TbCr$_3$(BO$_3$)$_4$ [R32, #155] / r²SCAN+U / Cr site magnetic moment without 4f moments: 2.44 Bohr magnetons